{"formula": "AlTiTaO6", "sg": "P42nm", "xc": "the RPA on the rivals' mixture (on r²SCAN's orbitals)", "energy above the rivals' mixture by the RPA [meV per atom]": 20}